According to r2SCAN+U, NaVF4 in P21/c has a volume of the conventional unit cell of 307.0 Å³ and a number of formula units Z of 4.

According to DFT-r2SCAN, MgNi5As2 in No. 12 has a volume of the conventional unit cell of 210.6 Å³ and a number of atoms in the cell of 16.

At the r2SCAN+rVV10 level, Tl4GeS4 in No. 9 shows a volume of the conventional unit cell (Z = 4) of 986.4 Å³.

At the DFT-r2SCAN level, CaYGa in No. 194 shows a volume of the conventional unit cell of 156.2 Å³, a number of atoms in the cell of 6 and a volume per atom of 26.04 Å³.